Computed values

crystal & symmetry & system & method & remark & result & lab value \\
\hline
CH$_6$N$_8$O$_5$ & P2$_1$/m, No. 11 & - & HSE06 & - & calculated direct band gap 4.61 eV; calculated SOC-corrected band gap 4.61 eV & - \\
Ba$_2$SrMg$_9$ & R-3m, No. 166 & - & r2SCAN & - & worst-axis resistivity scaling figure of merit ρ$_0$ × λ 21.6 ×10⁻¹⁶ Ω m² & - \\
wurtzite GaP & P6$_3$mc, No. 186 & - & PBEsol & - & lowest zone-center optical phonon frequency (negative if imaginary) 74.16 cm⁻¹; directionally averaged lattice thermal conductivity κ$_L$ at 300 K 108.4 W/m·K; lattice thermal conductivity perpendicular to the c axis at 300 K 110.7 W/m·K; direction-averaged lattice contribution to the thermal conductivity at 300 K with every element isotopically pure 119.9 W/m·K & GaP (F-43m): thermal conductivity = 75.2 W/(m K) (300 K); GaP (cubic, F-43m): thermal conductivity = 0.77 W/(cm K) (300 K) \\
Fe$_2$SnBr$_8$ & C2/m, No. 12 & - & HSE06 & - & calculated band gap 1.9 eV & - \\
(NH$_4$)$_2$NaRh(NO$_2$)$_6$ & Fm-3, No. 202 & - & r2SCAN & has imaginary modes; without LO-TO splitting & highest-frequency Γ mode without LO–TO splitting 3505 cm⁻¹ & - \\
TaNbAl$_6$ & P4/mmm, No. 123 & - & HISS & without LO-TO splitting & highest-frequency Γ mode without LO–TO splitting 372 cm⁻¹ & - \\
amorphous Fe56Co25B14Zr5 & - & - & r2SCAN & a learned potential made the glass; this method failed its lab check & phonon thermal conductivity at 300 K 0.87 W/m·K & - \\
Sr$_2$AgSi$_2$ & C2/m, No. 12 & - & r2SCAN & - & unscreened Drude ħω_p 2.45 eV; minimum principal-axis bare plasma energy ħω_p,min 1.66 eV; lowest plasmon energy 12.45 eV; α$_s$ (opaque sample) 59 %; luminous transmittance T$_{lum}$ for a 10 nm thin film 36 %; hyperbolic spectral bandwidth Δ(ħω) 0.07 eV & - \\
TiOF & P4/mmm & - & r2SCAN+DMFT at 600 K with no U on the anions, paramagnetic, from the conductivity under 0.5 eV & - & DMFT plasma frequency from the optical conductivity below 0.5 eV 4.37 eV & - \\
cubic ScNiBi(110) covered by orthorhombic YF$_3$(010) & - & - & r2SCAN+rVV10 with HSE06 band edges & - & valence band offset of YF$_3$ with respect to ScNiBi -7.36 eV; conduction band offset of YF$_3$ with respect to ScNiBi 2.75 eV & - \\
YBi$_2$O$_4$Cl & P4/mmm, No. 123 & - & r2SCAN with spin–orbit coupling & - & undoped Seebeck coefficient at 900 K in the density-of-states scattering model -931 μV K⁻¹ & - \\
OsV$_2$S$_6$ & P6$_3$/mcm, No. 193 & temperature: 300 & r2SCAN+rVV10 & - & lattice thermal conductivity along the c axis at 300 K (BTE, r2SCAN) 2.10 W/m·K & - \\